DFT results

La₃SnO (C2/m, No. 12) was studied in r2SCAN+rVV10, where its volume of the unit cell (20 atoms) equals 553.2 Å³. Ti₅NbRu₆ (Immm, No. 71) was studied in PET-MAD-S 1.6 (machine-learned potential), where its volume of the unit cell equals 356.1 Å³, its number of atoms in the cell equals 24 and its volume per atom equals 14.84 Å³.